DFT results

* LaMg2PtGa [#107]: DFT (r2SCAN) width of the photon-energy range with hyperbolic dispersion 0.00 eV, avg. Im ε_inter for λ from 800 to 2500 nm 33
* Sc3MoRu4 [#123]: DFT (r2SCAN) width of the photon-energy range with hyperbolic dispersion 0.00 eV, avg. Im ε_inter for λ from 800 to 2500 nm 31
* Mg4NiRh [#123]: DFT (r2SCAN) width of the photon-energy range with hyperbolic dispersion 0.00 eV, avg. Im ε_inter for λ from 800 to 2500 nm 23
* Li5Zr3S8 [R-3m]: DFT (r2SCAN) width of the photon-energy range with hyperbolic dispersion 0.22 eV, avg. Im ε_inter for λ from 800 to 2500 nm 0.40
* Ti6BBi2 [P-62m]: DFT (r2SCAN) width of the photon-energy range with hyperbolic dispersion 0.00 eV, avg. Im ε_inter for λ from 800 to 2500 nm 40
* Ti3Ni12Si [#123]: DFT (r2SCAN) width of the photon-energy range with hyperbolic dispersion 0.00 eV, avg. Im ε_inter for λ from 800 to 2500 nm 44
* MgZnGa5 [P4/mmm]: DFT (r2SCAN) width of the photon-energy range with hyperbolic dispersion 0.00 eV, avg. Im ε_inter for λ from 800 to 2500 nm 60
* Ta2Nb5W [#139]: DFT (r2SCAN) width of the photon-energy range with hyperbolic dispersion 0.00 eV, avg. Im ε_inter for λ from 800 to 2500 nm 16
* Y4Ru3Pd [#123]: DFT (r2SCAN) width of the photon-energy range with hyperbolic dispersion 0.00 eV, avg. Im ε_inter for λ from 800 to 2500 nm 27
* Sr2Pd4Ge3Bi [P-4m2]: DFT (r2SCAN) width of the photon-energy range with hyperbolic dispersion 0.00 eV, avg. Im ε_inter for λ from 800 to 2500 nm 36
* BaAu [Pnma]: DFT (r2SCAN) width of the photon-energy range with hyperbolic dispersion 0.00 eV, avg. Im ε_inter for λ from 800 to 2500 nm 28
* MgV2Rh9 [#123]: DFT (r2SCAN) width of the photon-energy range with hyperbolic dispersion 0.00 eV, avg. Im ε_inter for λ from 800 to 2500 nm 73
* Ti6VIr5 [Cmmm]: DFT (r2SCAN) width of the photon-energy range with hyperbolic dispersion 0.00 eV, avg. Im ε_inter for λ from 800 to 2500 nm 43
* BiZr4N2S [#187]: DFT (r2SCAN) width of the photon-energy range with hyperbolic dispersion 0.00 eV, avg. Im ε_inter for λ from 800 to 2500 nm 38
* PtCu2Zn4 [#139]: DFT (r2SCAN) width of the photon-energy range with hyperbolic dispersion 0.00 eV, avg. Im ε_inter for λ from 800 to 2500 nm 44
* Hf6NiTe2 [P-62m]: DFT (r2SCAN) width of the photon-energy range with hyperbolic dispersion 0.00 eV, avg. Im ε_inter for λ from 800 to 2500 nm 37
* Rh4SiP [#166]: DFT (r2SCAN) width of the photon-energy range with hyperbolic dispersion 0.00 eV, avg. Im ε_inter for λ from 800 to 2500 nm 20
* Ba2Pd2Zn15 [#166]: DFT (r2SCAN) width of the photon-energy range with hyperbolic dispersion 0.00 eV, avg. Im ε_inter for λ from 800 to 2500 nm 61
* Ca2Au3ZnAl4 [P-4m2]: DFT (r2SCAN) width of the photon-energy range with hyperbolic dispersion 0.00 eV, avg. Im ε_inter for λ from 800 to 2500 nm 33
* MgTi2Pt3 [#123]: DFT (r2SCAN) width of the photon-energy range with hyperbolic dispersion 0.00 eV, avg. Im ε_inter for λ from 800 to 2500 nm 41
* YIn2Ga [#123]: DFT (r2SCAN) width of the photon-energy range with hyperbolic dispersion 0.00 eV, avg. Im ε_inter for λ from 800 to 2500 nm 33
* La3Pd2ZnIn3 [P-62m]: DFT (r2SCAN) width of the photon-energy range with hyperbolic dispersion 0.00 eV, avg. Im ε_inter for λ from 800 to 2500 nm 40
* KY2Ti2O5S2 [P4/mmm]: DFT (r2SCAN) width of the photon-energy range with hyperbolic dispersion 0.39 eV, avg. Im ε_inter for λ from 800 to 2500 nm 1.5
* PdCu2Ga2 [#12]: DFT (r2SCAN) width of the photon-energy range with hyperbolic dispersion 0.00 eV, avg. Im ε_inter for λ from 800 to 2500 nm 28
* Y3Pd3Al [Cmcm]: DFT (r2SCAN) width of the photon-energy range with hyperbolic dispersion 0.00 eV, avg. Im ε_inter for λ from 800 to 2500 nm 50
* Mg3Au4Zn7 [#12]: DFT (r2SCAN) width of the photon-energy range with hyperbolic dispersion 0.00 eV, avg. Im ε_inter for λ from 800 to 2500 nm 53